Simulation summary

At the SevenNet-0 (machine-learned potential) level, cubic antiperovskite SnSr3O shows a unit-cell volume of 138.6 Å³ and a number of atoms in the cell of 5.
According to r²SCAN+rVV10, SnMn3Rb2As4 (Cm) has a unit-cell volume (Z = 2) of 514.2 Å³.
At the PBEsol level, Al2Ga3InN6 (P3m1) shows a unit-cell volume (Z = 1) of 140.6 Å³.
At the r2SCAN level, PtIrMoW (Pmm2) shows a unit-cell volume (4 atoms) of 60.11 Å³.
At the r²SCAN+rVV10 level, B2 CoFe (Pm-3m) shows a unit-cell volume of 22.59 Å³, a number of formula units Z of 1 and a volume per atom of 11.30 Å³.
At the SevenNet-0 (machine-learned potential) level, HgCdS2 (P3m1) shows a unit-cell volume of 107.0 Å³ and a number of formula units Z of 1.
At the r2SCAN level, Bi4Cd2CaBa (Imma) shows a unit-cell volume of 1034 Å³, a number of formula units Z of 4 and a volume per atom of 32.32 Å³.
At the HSE06+D3 level, ordered Y2Te1.5S1.5 (R3m) shows a unit-cell volume (hexagonal axes, 30 atoms) of 818.1 Å³.
According to HSE06, CdCs2SiO4 (I-4) has a unit-cell volume (16 atoms) of 300.0 Å³.
According to PBE, Nb2MgO6 (P-42_1m) has a unit-cell volume (Z = 2) of 212.3 Å³.
According to r2SCAN, CdIn2SnAs4 (I-42m) has a unit-cell volume of 454.9 Å³, a number of atoms in the cell of 16 and a volume per atom of 28.43 Å³.
At the r2SCAN level, ZnNi5 (Pmmn) shows a unit-cell volume of 130.0 Å³ and a number of formula units Z of 2.
At the r2SCAN level, Zn7SrO8 (P3m1) shows a unit-cell volume (16 atoms) of 203.7 Å³.
According to PBEsol, Sc2Ca6O (Fm-3m) has a unit-cell volume of 1073 Å³ and a number of formula units Z of 4.
According to PBE, NiTaTe2 (Pmna) has a unit-cell volume (16 atoms) of 393.6 Å³.
According to r²SCAN+rVV10, USbN (P4/nmm) has a unit-cell volume of 126.6 Å³ and a number of atoms in the cell of 6.
At the PBEsol level, MnNiSi (Pnma) shows a unit-cell volume (Z = 4) of 137.7 Å³.
According to r²SCAN+rVV10, Tl2Ag2HfTe4 (C222) has a unit-cell volume (Z = 2) of 578.5 Å³.
At the PBEsol level, InCuPt2 (I4/mmm) shows a unit-cell volume (Z = 2) of 121.3 Å³ and a volume per atom of 15.16 Å³.
At the PBEsol level, AgCo2Rh (P3m1) shows a unit-cell volume of 51.96 Å³, a number of atoms in the cell of 4 and a volume per atom of 12.99 Å³.
At the HSE06 level, RbH (P63/mmc) shows a unit-cell volume of 107.5 Å³ and a number of atoms in the cell of 4.
At the r2SCAN level, GaNb (P2_1/m) shows a unit-cell volume of 65.91 Å³ and a number of formula units Z of 2.
At the GFN1-xTB (tight binding) level, CuAu-ordered Ga2AsP shows a unit-cell volume of 92.80 Å³, a number of formula units Z of 1 and a volume per atom of 23.20 Å³.
At the PBEsol level, Hf2CBi (P6_3/mmc) shows a unit-cell volume of 141.7 Å³ and a number of formula units Z of 2.